Computed values

Task: estimate the r2SCAN+rVV10 result for Br4GeYb (P2/m).
Answer: energy above the ground-state hull 68 meV per atom, cohesive energy E_c 3.41 eV per atom, mass per unit volume 5.16 g/cm3 and formation enthalpy with spin-orbit coupling -1.352 eV per atom

Task: estimate the r2SCAN + SOC result for chalcopyrite magnesium silicon arsenide (I-42d).
Answer: undoped thermopower S at 900 K with relaxation time inversely proportional to the DOS -632 μV K⁻¹